First-principles data

formula  symmetry  system  theory  remark  result
Ru<sub>2</sub>Sn<sub>2</sub>Zn<sub>3</sub>  Pnma, no. 62  -  r2SCAN  -  ⟨V<sub>Bader</sub>⟩(Ru) 18.2 Å3; ⟨V<sub>Bader</sub>⟩(Zn) 13.2 Å3; ⟨V<sub>Bader</sub>⟩(Sn) 20.5 Å3
HfTa3Nb2Au2  I4mm  -  MS1  -  V/N 17.8 Å^3/atom
Co<sub>16</sub>Ge<sub>7</sub>Nb<sub>6</sub>  Fm-3m, no. 225  -  r2SCAN  -  total magnetic moment per atom 0.00 μB/atom
AlGaSc<sub>2</sub>  Fm-3m, no. 225  -  MS2  -  calculated energy band gap 0.00 eV
CSnTiZr  P6<sub>3</sub>mc, no. 186  -  r2SCAN  -  imaginary dielectric function ε<sub>2</sub> (interband only) at 3 eV 15; imaginary dielectric function ε<sub>2</sub> (interband only) at 5 eV 11
Al<sub>2</sub>GaMgSr  Imm2, no. 44  -  r2SCAN  -  C44 50.5 GPa; C55 53.6 GPa; C66 41.0 GPa
rock-salt mercury(II) selenide  -  -  rSCAN  -  D(E) averaged from about 0.2 eV below to about 0.2 eV above E<sub>F</sub> 0.485 states/eV per atom; mean Fermi speed 5.912 10⁵ m/s
B<sub>4</sub>MoY  Pbam, no. 55  molybdenum vacancy (V<sub>Mo</sub>)  r²SCAN with HSE06 band edges  further charges may be stable  number of unpaired electrons in the -1 charge state 1